Q: What does r²SCAN give for high-pressure Ama2 lithium tetrahydroborate?
A: The effective mass of electrons along the crystallographic c axis is 0.58 m_e, the m_e* along a is 0.63 m_e and the electron effective mass along b is 1.2 m_e.

Q: What does r²SCAN give for CaIn (Pm-3m)?
A: The vibrational Helmholtz energy A_vib at 50 K is 20 meV per atom, the vibrational Helmholtz energy A_vib at 100 K is 13 meV per atom, the vibrational Helmholtz energy A_vib at 200 K is -16 meV per atom, the vibrational Helmholtz energy A_vib at 298 K is -56 meV per atom, the vibrational Helmholtz energy A_vib at 600 K is -222 meV per atom and the vibrational Helmholtz energy A_vib at 1000 K is -503 meV per atom.

Q: What does r2SCAN+rVV10 give for Se3V2 (C2/m)?
A: The elastic stiffness C11 is 41.0 GPa, the elastic stiffness C12 is 12.2 GPa, the elastic stiffness C13 is 8.1 GPa, the elastic stiffness C22 is 153 GPa, the elastic stiffness C23 is 13.3 GPa and the elastic stiffness C33 is 161 GPa.

Q: What does MACE-MPA-0 (machine-learned potential) give for BaFeO6Te (P312)?
A: The incompressibility is 65 GPa.